Calculations on orthorhombic PuCdCsTe3 in Cmcm, no. 63 with DFT-HSE06 yield a calculated band gap of 1.8 eV.

Calculations on rhombohedral KCN in R3m, no. 160 (under 10 GPa) with RS-DDH yield a calculated band gap of 7.8 eV.